Task: estimate the r2SCAN with spin–orbit coupling result for holes in BaTiV2O8 (space group C2/m).
Answer: Seebeck coefficient at 300 K (doping 1e+18 per cm³) 669 μV/K, Seebeck coefficient at 300 K (doping 1e+19 per cm³) 471 μV/K, Seebeck coefficient at 300 K (doping 1e+20 per cm³) 275 μV/K and Seebeck coefficient at 300 K (doping 1e+21 per cm³) 94 μV/K

Q: What does r2SCAN shifted to the HSE06 gap give for Bi2Pd(SeO3)4 (space group P21/c)?
A: The refractive index at 589 nm (perpendicular to the bc plane) is 2.01, the refractive index at 589 nm (along b) is 2.02 and the refractive index at 589 nm (along c) is 2.10.